Computed values

W3MoSe2S6 (P3m1), at 600 K
functional: r2SCAN+rVV10
frequency below which heat is carried (50%): 102 cm-1
frequency below which heat is carried (90%): 147 cm-1

CsAgF₃ (I4/mcm, tetragonal), evaluated at temperature T = 300 K
functional: r²SCAN
frequency below which heat is carried (50%): 52 cm-1
frequency below which heat is carried (90%): 232 cm-1

CuAlGeS₄ (I4̄, tetragonal), evaluated at temperature T = 300 K
functional: r²SCAN
frequency below which heat is carried (50%): 46 cm-1
frequency below which heat is carried (90%): 78 cm-1

Ca₃Te₂S (P3̄m1, trigonal), evaluated at temperature T = 300 K
functional: r2SCAN+rVV10
frequency below which heat is carried (50%): 52 cm-1
frequency below which heat is carried (90%): 144 cm-1

BaSi₆ON₈ (Imm2, orthorhombic), evaluated at temperature T = 600 K
functional: r²SCAN
frequency below which heat is carried (50%): 206 cm-1
frequency below which heat is carried (90%): 495 cm-1

YScSe3 (Pnma), at 300 K
functional: r²SCAN
frequency below which heat is carried (50%): 47 cm-1
frequency below which heat is carried (90%): 166 cm-1

SrZrSe₃ (Pnma, orthorhombic), evaluated at temperature T = 600 K
functional: r2SCAN+rVV10
frequency below which heat is carried (50%): 49 cm-1
frequency below which heat is carried (90%): 152 cm-1

PbTi₂O₆ (C2/m, monoclinic), evaluated at temperature T = 600 K
functional: r²SCAN
frequency below which heat is carried (50%): 72 cm-1
frequency below which heat is carried (90%): 449 cm-1

CaV₂O₆ (C2/m, monoclinic), evaluated at temperature T = 300 K
functional: r²SCAN
frequency below which heat is carried (50%): 80 cm-1
frequency below which heat is carried (90%): 385 cm-1

monoclinic CaSi₂O₅, evaluated at temperature T = 600 K
functional: r²SCAN
frequency below which heat is carried (50%): 109 cm-1
frequency below which heat is carried (90%): 477 cm-1

CsNdS₂ (P6₃/mmc, hexagonal), evaluated at temperature T = 300 K
functional: r2SCAN+rVV10
frequency below which heat is carried (50%): 50 cm-1
frequency below which heat is carried (90%): 107 cm-1

VCoAs (Pnma, orthorhombic), evaluated at temperature T = 600 K
functional: r²SCAN
frequency below which heat is carried (50%): 100 cm-1
frequency below which heat is carried (90%): 208 cm-1